Simulation summary

Na3Mn2HfS6 (space group C2/m) / r2SCAN meta-GGA / unit cell volume (Z = 2) 466.8 Å³
CeThO₄ (space group P4/mmm, tetragonal) / r²SCAN+rVV10 / unit cell volume (Z = 1) 83.58 Å³
Ti₄Cd₃ZnB₇ (space group P3̄m1, trigonal) / r2SCAN meta-GGA / unit cell volume (Z = 2) 357.3 Å³
SiC₃ (space group P4̄m2, tetragonal) / DFT (PBEsol) / unit cell volume 31.79 Å³ / number of atoms in the cell 4